First-principles data

LaYGaSi [Amm2] / r2SCAN meta-GGA / bare intraband plasma frequency ħω_p: 2.88 eV / lowest bare plasma energy over all polarisations: 2.03 eV / lowest plasmon excitation energy: 13.22 eV / solar absorptance α_s (opaque): 53 % / luminous transmittance of a 10 nm thick film: 27 % / spectral width of the hyperbolic regime: 0.00 eV
Y-Pt-Cu compound YPt6Cu [P4/mmm, No. 123] / r2SCAN meta-GGA / bare intraband plasma frequency ħω_p: 4.90 eV / lowest bare plasma energy over all polarisations: 4.60 eV / lowest plasmon excitation energy: 21.63 eV / −Re(ε)/Im(ε) at a wavelength of 633 nm: 0.13 / solar absorptance α_s (opaque): 35 % / luminous transmittance of a 10 nm thick film: 19 %
Hf-Ni-Al compound HfNi6Al [P4/mmm, No. 123] / r2SCAN meta-GGA / bare intraband plasma frequency ħω_p: 2.97 eV / lowest bare plasma energy over all polarisations: 2.72 eV / lowest plasmon excitation energy: 12.72 eV / −Re(ε)/Im(ε) at a wavelength of 633 nm: 0.20 / solar absorptance α_s (opaque): 39 % / luminous transmittance of a 10 nm thick film: 17 %
Ca2HfNbAs4 [P2/m] / r2SCAN meta-GGA / bare intraband plasma frequency ħω_p: 3.25 eV / lowest bare plasma energy over all polarisations: 2.07 eV / lowest plasmon excitation energy: 17.26 eV / solar absorptance α_s (opaque): 59 % / luminous transmittance of a 10 nm thick film: 44 % / spectral width of the hyperbolic regime: 0.00 eV
fcc Pa / r2SCAN meta-GGA / bare intraband plasma frequency ħω_p: 8.68 eV / lowest plasmon excitation energy: 13.51 eV / −Re(ε)/Im(ε) at a wavelength of 633 nm: 0.45 / solar absorptance α_s (opaque): 25 % / luminous transmittance of a 10 nm thick film: 9 % / ⟨ε_2^inter⟩ (800–2500 nm): 52
ZrNbGeC [P-3m1, No. 164] / r2SCAN meta-GGA / bare intraband plasma frequency ħω_p: 4.13 eV / lowest bare plasma energy over all polarisations: 3.22 eV / lowest plasmon excitation energy: 19.62 eV / solar absorptance α_s (opaque): 45 % / luminous transmittance of a 10 nm thick film: 23 % / spectral width of the hyperbolic regime: 0.00 eV
Ca-Au-Sn compound Ca2Au6Sn3 [P-62m, No. 189] / r2SCAN meta-GGA / bare intraband plasma frequency ħω_p: 3.78 eV / lowest bare plasma energy over all polarisations: 3.02 eV / lowest plasmon excitation energy: 10.51 eV / −Re(ε)/Im(ε) at a wavelength of 633 nm: 0.55 / solar absorptance α_s (opaque): 35 % / luminous transmittance of a 10 nm thick film: 30 %
Ba-Pd-Ag compound BaPd3Ag9 [C2/m, No. 12] / r2SCAN meta-GGA / bare intraband plasma frequency ħω_p: 4.77 eV / lowest bare plasma energy over all polarisations: 4.63 eV / −Re(ε)/Im(ε) at a wavelength of 633 nm: 0.67 / solar absorptance α_s (opaque): 34 % / luminous transmittance of a 10 nm thick film: 39 % / spectral width of the hyperbolic regime: 0.00 eV
SrPt4Ge2 (strontium platinum germanide) [P42/mnm, No. 136] / r2SCAN meta-GGA / bare intraband plasma frequency ħω_p: 3.82 eV / lowest bare plasma energy over all polarisations: 2.85 eV / lowest plasmon excitation energy: 14.37 eV / −Re(ε)/Im(ε) at a wavelength of 633 nm: 0.07 / solar absorptance α_s (opaque): 42 % / luminous transmittance of a 10 nm thick film: 22 %
Y-Pd-Ag compound Y3PdAg2 [P4/mmm, No. 123] / r2SCAN meta-GGA / bare intraband plasma frequency ħω_p: 5.18 eV / lowest bare plasma energy over all polarisations: 4.90 eV / lowest plasmon excitation energy: 11.41 eV / −Re(ε)/Im(ε) at a wavelength of 633 nm: 0.59 / solar absorptance α_s (opaque): 38 % / luminous transmittance of a 10 nm thick film: 53 %
Pd5Ge (palladium germanide) [Cmmm, No. 65] / r2SCAN meta-GGA / bare intraband plasma frequency ħω_p: 4.45 eV / lowest bare plasma energy over all polarisations: 2.82 eV / −Re(ε)/Im(ε) at a wavelength of 633 nm: 0.47 / solar absorptance α_s (opaque): 33 % / luminous transmittance of a 10 nm thick film: 24 % / spectral width of the hyperbolic regime: 0.00 eV
Ca2MgNi4As3 (calcium magnesium nickel arsenide) [P-4m2, No. 115] / r2SCAN meta-GGA / bare intraband plasma frequency ħω_p: 3.85 eV / lowest plasmon excitation energy: 15.70 eV / −Re(ε)/Im(ε) at a wavelength of 633 nm: 0.31 / solar absorptance α_s (opaque): 45 % / luminous transmittance of a 10 nm thick film: 41 % / spectral width of the hyperbolic regime: 0.00 eV